With r2SCAN0, we obtain for orthorhombic Ta2AlO6 (space group Cmmm, No. 65) an optical permittivity ε_opt of 4.80, a frequency of the lowest-lying optic mode at the zone centre of 60 cm^-1 and a highest zone-centre vibrational frequency including the LO shift of 960 cm^-1.
With HSE06, we obtain for rhombohedral Hg3(BO3)2 (mercury(II) orthoborate) (space group R-3c, No. 167) an optical permittivity ε_opt of 3.73, a real part of the refractive index of 1.93, a refractive index anisotropy (Δn) of 0.287, a sub-gap reflectivity R of 0.101 and an electronic part of the polarisability (α_el) of 16.6 Å³ per formula unit.
Calculations on hexagonal Ru2LuBa3O9 (space group P6_3/mmc, No. 194) with r2SCAN and HSE06 yield an optical permittivity ε_opt of 5.74, an ionic contribution to the dielectric constant of 17.8, a real part of the refractive index of 2.40, a refractive index anisotropy (Δn) of 0.551, a sub-gap reflectivity R of 0.169 and an electronic part of the polarisability (α_el) of 31.4 Å³ per formula unit.
Calculations on orthorhombic Sr5B3O9F (space group Pnma, No. 62) with r²SCAN yield an optical permittivity ε_opt of 2.84, an ionic contribution to the dielectric constant of 7.10, a real part of the refractive index of 1.68, a refractive index anisotropy (Δn) of 0.030, a sub-gap reflectivity R of 0.065 and an electronic part of the polarisability (α_el) of 22.6 Å³ per formula unit.
Calculations on hexagonal MnY4OS6 (space group P6_3mc, No. 186) with HSE06 yield an optical permittivity ε_opt of 6.46, a real part of the refractive index of 2.54, a refractive index anisotropy (Δn) of 0.036, a sub-gap reflectivity R of 0.190 and an electronic part of the polarisability (α_el) of 36.1 Å³ per formula unit.
With r2SCAN and HSE06, we obtain for γ-copper pyrovanadate an optical permittivity ε_opt of 4.45, an ionic contribution to the dielectric constant of 5.71, a real part of the refractive index of 2.11, a refractive index anisotropy (Δn) of 0.145, a sub-gap reflectivity R of 0.127 and an electronic part of the polarisability (α_el) of 17.0 Å³ per formula unit. When Cu2V2O7 (β, C2/c) is measured, the refractive index is 2.055 (at 589 nm).
Calculations on GeAsTe (space group Pnna) with HSE06 yield an optical permittivity ε_opt of 9.72, a real part of the refractive index of 3.12, a refractive index anisotropy (Δn) of 0.440, a sub-gap reflectivity R of 0.265 and an electronic part of the polarisability (α_el) of 15.7 Å³ per formula unit.
Calculations on half-Heusler SnCoTa with r²SCAN yield an optical permittivity ε_opt of 19.4, an ionic contribution to the dielectric constant of 10.1, a real part of the refractive index of 4.40, a refractive index anisotropy (Δn) of 0.000, a sub-gap reflectivity R of 0.397 and an electronic part of the polarisability (α_el) of 10.6 Å³ per formula unit.
Calculations on double perovskite barium nickel tungstate with HSE06, on the structure from r2SCAN+U yield an optical permittivity ε_opt of 4.52.
With r2SCAN and HSE06, we obtain for K3YbV2O8 (space group P-3m1) an optical permittivity ε_opt of 3.08, a real part of the refractive index of 1.75, a refractive index anisotropy (Δn) of 0.007, a sub-gap reflectivity R of 0.075, an electronic part of the polarisability (α_el) of 21.9 Å³ per formula unit and a highest polar LO phonon frequency of 1013 cm^-1.
With HSE06, we obtain for orthorhombic LaC6N9 (lanthanum dicyanamide) (space group Cmcm, No. 63) an optical permittivity ε_opt of 2.88, a real part of the refractive index of 1.70, a refractive index anisotropy (Δn) of 0.481, a sub-gap reflectivity R of 0.067 and an electronic part of the polarisability (α_el) of 22.2 Å³ per formula unit.
With HSE06, we obtain for BaLaAuSeS2 (space group Cmcm) an optical permittivity ε_opt of 6.15, a real part of the refractive index of 2.48, a refractive index anisotropy (Δn) of 0.194, a sub-gap reflectivity R of 0.181 and an electronic part of the polarisability (α_el) of 24.3 Å³ per formula unit.
Calculations on MoO3 (space group Cmcm) with r2SCAN and r2SCAN+rVV10 (remark: has imaginary modes) yield an optical permittivity ε_opt of 7.30, a real part of the refractive index of 2.70, a refractive index anisotropy (Δn) of 1.153, a sub-gap reflectivity R of 0.211, an electronic part of the polarisability (α_el) of 7.94 Å³ per formula unit and a highest polar LO phonon frequency of 1071 cm^-1. In the lab, MoO3 (Pnma) shows an electronic permittivity of 5 (300 K, average over directions) and a refractive index of 2.3.
Calculations on Li4Am(BO3)2 (space group P42/mnm) with r2SCAN shifted to the HSE06 gap yield an optical permittivity ε_opt of 10.4, a zero-frequency electronic birefringence Δn(0) of 3.085, an optical birefringence at 589 nm of 1.320, a photon energy at which the direct absorption coefficient reaches 1 μm⁻¹ of 0.53 eV and a computed onset energy in excess of the band gap E_g of 0.00 eV.
Calculations on CeHf3O8 (space group P-1) with HSE06 yield an optical permittivity ε_opt of 4.58, a real part of the refractive index of 2.14, a refractive index anisotropy (Δn) of 0.060, a sub-gap reflectivity R of 0.132 and an electronic part of the polarisability (α_el) of 19.0 Å³ per formula unit.
With r2SCAN and r2SCAN+rVV10, we obtain for alpha-magnesium chloride (space group R-3m, No. 166) an optical permittivity ε_opt of 2.76, an ionic contribution to the dielectric constant of 2.43, a real part of the refractive index of 1.66, a refractive index anisotropy (Δn) of 0.067, a sub-gap reflectivity R of 0.062 and an electronic part of the polarisability (α_el) of 5.86 Å³ per formula unit. In the lab, MgCl2 (R-3m) shows a refractive index of 1.59 (298 K).